Calculated properties

With r2SCAN+U, we obtain for LiSrCoF6 (P21/c) a distance to the convex hull of 0.0 meV atom⁻¹ and a ρ of 3.80 g/cm^3.